orthorhombic C1 Sb1 Ti3 (space group #63) was studied in r2SCAN meta-GGA, where its formation energy equals -0.78 eV/atom. Within r2SCAN meta-GGA, orthorhombic Al1 Cu1 Se1 Te1 (space group #24) is found to have a formation energy of -0.56 eV/atom. Within r2SCAN+U, monoclinic Fe2 Ni3 O8 Ti1 (space group #3) is found to have a formation energy of -1.78 eV/atom. Within DFT-LDA, orthorhombic Pb4 S5 Sr1 (space group #71) (remark: doubtful: it includes the strain energy of another functional's geometry) is found to have a formation energy of -1.10 eV/atom. Within r2SCAN+rVV10, tetragonal Ag3 Br4 Rb1 (space group #121) is found to have a formation energy of -0.78 eV/atom. rhombohedral Hf1 O3 V1 (space group #161) was studied in r2SCAN+U, where its formation energy equals -3.16 eV/atom. Within GGA-PBEsol, trigonal Al1 V1 W1 (space group #156) is found to have a formation energy of -0.12 eV/atom. CaC4O4 (space group I41/amd) was studied in BEEF-vdW, where its formation energy equals -1.27 eV/atom. Within revTPSS, hexagonal N1 V3 (space group #182) (remark: doubtful: it includes the strain energy of another functional's geometry) is found to have a formation energy of -0.69 eV/atom. orthorhombic Cr2 O8 Pa1 Zn1 (space group #22) was studied in r2SCAN+U, where its formation energy equals -2.33 eV/atom. Within r2SCAN meta-GGA, chalcopyrite ZnSiP2 is found to have a formation energy of -0.40 eV/atom. As measured, it has a formation enthalpy of -123.9 kJ/mol. Within PET-MAD-S 1.6 (machine-learned potential), rhombohedral Nb4 Pt1 (space group #166) is found to have a formation energy of -0.21 eV/atom. hexagonal B6 Hf2 Nb1 (space group #191) was studied in r2SCAN meta-GGA, where its formation energy equals -0.97 eV/atom. orthorhombic Rh1 Ta1 (space group #65) was studied in PET-MAD-S 1.6 (machine-learned potential), where its formation energy equals -0.43 eV/atom. tetragonal Ag2 Ge2 Nd1 (space group #139) was studied in r2SCAN meta-GGA, where its formation energy equals -0.47 eV/atom. rhombohedral S32 Ti15 V1 (space group #166) was studied in r2SCANh, where its formation energy equals -1.49 eV/atom.